First-principles data

Te [R-3], at 1 GPa
functional: GGA-PBEsol
frequency of the lowest Γ-point optical mode (negative values denote imaginary frequencies): 67.22 cm^-1